- Rh5InAl4 in P4/mmm, (110) surface, 8.4 Å film: r2SCAN+D3(BJ)-ATM surface energy σ 2.2 J/m2
- orthorhombic perovskite potassium calcium fluoride, (010) facet: DFT (r2SCAN) surface energy σ 0.6 J/m2
- ScTaN2 in P6_3/mmc, (10-11) facet: DFT (r2SCAN) surface energy σ 2.7 J/m2
- Ag2InBS4 in I-4, (100) facet, d_slab = 11.1 Å: r2SCAN+D4 surface energy σ 0.8 J/m2
- CaGe4O9 in C2, (110) facet: DFT (r2SCAN) (remark: may be polar) surface energy σ 1.2 J/m2
- ScIn3GaN5 in R3m, (11-20) facet, d_slab = 3.4 Å: HISS (remark: doubtful: it includes the strain energy of another functional's geometry) surface energy σ 1.3 J/m2
- Pa2Si2O9 in Pmmn, (100) facet: DFT (r2SCAN) surface energy σ 0.7 J/m2
- La6GaSb2 in P-62m, (10-10) facet, d_slab = 22.1 Å: DFT (r2SCAN) surface energy σ 0.8 J/m2
- NaCu3Se2 in C2/m, (111) facet: DFT (r2SCAN) surface energy σ 0.4 J/m2
- FeAl3N4 in P6_3mc, (11-20) facet: DFT (r2SCAN) surface energy σ 2.2 J/m2
- Ti5Mn7 in P-3m1, (10-13) facet: DFT (r2SCAN) surface energy σ 2.1 J/m2
- IrRhZnAl in F-43m, (110) facet, d_slab = 10.5 Å: OFR2 (remark: doubtful: it includes the strain energy of another functional's geometry) surface energy σ 2.2 J/m2
- La6TcO12 in R-3, (14-50) facet: DFT (r2SCAN) surface energy σ 0.8 J/m2
- Co3Si in I4/mmm, (100) facet, d_slab = 5.3 Å: DFT (r2SCAN) (remark: doubtful: it includes the strain energy of another functional's geometry) surface energy σ 2.2 J/m2
- SrHg2 in Imma, (101) facet, Sr-terminated, with 2 Hg beneath: DFT (r2SCAN) surface energy σ 0.8 J/m2
- Sc2TiN3 in I4/mmm, (110) facet: DFT (r2SCAN) surface energy σ 1.3 J/m2